r2SCAN predicts that YGe3 (#63) has a width of the hyperbolic region of 0.00 eV and an average interband ε₂ between 800 and 2500 nm of 42.
r2SCAN predicts that Sn3Pd2Mg8 (#65) has a width of the hyperbolic region of 0.00 eV and an average interband ε₂ between 800 and 2500 nm of 52.
r2SCAN gives RbCu4S3 (P4/mmm) a width of the hyperbolic region of 0.00 eV and an average interband ε₂ between 800 and 2500 nm of 2.5.
r2SCAN gives Ga3IrSr (#107) a width of the hyperbolic region of 0.00 eV and an average interband ε₂ between 800 and 2500 nm of 41.
r2SCAN predicts that Sn4Mg3La2 (#64) has a width of the hyperbolic region of 0.00 eV and an average interband ε₂ between 800 and 2500 nm of 30.
r2SCAN+rVV10 gives Bi6Ca5Sr (#10) a width of the hyperbolic region of 1.03 eV and an average interband ε₂ between 800 and 2500 nm of 23.
r2SCAN predicts that InAuZrSc (#99) has a width of the hyperbolic region of 0.00 eV and an average interband ε₂ between 800 and 2500 nm of 36.
r2SCAN predicts that Rh4CuGe2 (R-3m) has a width of the hyperbolic region of 0.00 eV and an average interband ε₂ between 800 and 2500 nm of 27.
r2SCAN gives Pt3IrRh12 (#123) a width of the hyperbolic region of 0.00 eV and an average interband ε₂ between 800 and 2500 nm of 63.
r2SCAN+rVV10 gives Pd2AgTe6 (#12) a width of the hyperbolic region of 0.00 eV and an average interband ε₂ between 800 and 2500 nm of 39.
r2SCAN predicts that PtBaP (#187) has a width of the hyperbolic region of 0.76 eV and an average interband ε₂ between 800 and 2500 nm of 11.
r2SCAN gives AlGaZn2La4 (#166) a width of the hyperbolic region of 0.00 eV and an average interband ε₂ between 800 and 2500 nm of 40.
r2SCAN gives Ga8Au2Pd3 (#65) a width of the hyperbolic region of 0.00 eV and an average interband ε₂ between 800 and 2500 nm of 51.
r2SCAN gives Nb5Pt4Au (P4/mmm) a width of the hyperbolic region of 0.00 eV and an average interband ε₂ between 800 and 2500 nm of 39.
r2SCAN predicts that InAg3Mg5 (#193) has a width of the hyperbolic region of 0.00 eV and an average interband ε₂ between 800 and 2500 nm of 58.
r2SCAN+rVV10 predicts that La4As2Cl3 (#164) has a width of the hyperbolic region of 0.33 eV and an average interband ε₂ between 800 and 2500 nm of 14.
r2SCAN gives InCuSc (#187) a width of the hyperbolic region of 0.11 eV and an average interband ε₂ between 800 and 2500 nm of 21.
r2SCAN predicts that In4YCa3 (#123) has a width of the hyperbolic region of 0.00 eV and an average interband ε₂ between 800 and 2500 nm of 23.
r2SCAN predicts that Mg2Ni4C (I41/amd) has a width of the hyperbolic region of 0.00 eV and an average interband ε₂ between 800 and 2500 nm of 41.
r2SCAN predicts that Pt2AuB (R3m) has a width of the hyperbolic region of 0.00 eV and an average interband ε₂ between 800 and 2500 nm of 26.
r2SCAN predicts that Sr2Pt5Zn5 (Pmmm) has a width of the hyperbolic region of 0.00 eV and an average interband ε₂ between 800 and 2500 nm of 37.
r2SCAN predicts that Ca3Ag5Ga6 (Immm) has a width of the hyperbolic region of 0.00 eV and an average interband ε₂ between 800 and 2500 nm of 53.
r2SCAN predicts that SnAlPt2Ca (#129) has a width of the hyperbolic region of 0.00 eV and an average interband ε₂ between 800 and 2500 nm of 39.
r2SCAN predicts that In2AgRh2Mg5 (#127) has a width of the hyperbolic region of 0.00 eV and an average interband ε₂ between 800 and 2500 nm of 49.
r2SCAN predicts that Ca4Ag3Ga (P4/mmm) has a width of the hyperbolic region of 0.00 eV and an average interband ε₂ between 800 and 2500 nm of 20.
r2SCAN predicts that In6Ag4Sr (#187) has a width of the hyperbolic region of 0.00 eV and an average interband ε₂ between 800 and 2500 nm of 71.
r2SCAN+rVV10 predicts that BiSnIn2 (#59) has a width of the hyperbolic region of 0.00 eV and an average interband ε₂ between 800 and 2500 nm of 69.
r2SCAN gives AuPdSr (#74) a width of the hyperbolic region of 0.00 eV and an average interband ε₂ between 800 and 2500 nm of 37.
r2SCAN predicts that Pt2MoMg (#123) has a width of the hyperbolic region of 0.00 eV and an average interband ε₂ between 800 and 2500 nm of 41.
r2SCAN predicts that Zn2Ag3Ba2 (#12) has a width of the hyperbolic region of 0.00 eV and an average interband ε₂ between 800 and 2500 nm of 34.
r2SCAN predicts that ZnPdY2 (#11) has a width of the hyperbolic region of 0.00 eV and an average interband ε₂ between 800 and 2500 nm of 41.
r2SCAN predicts that Ni15Ca5B4 (#194) has a width of the hyperbolic region of 0.00 eV and an average interband ε₂ between 800 and 2500 nm of 45.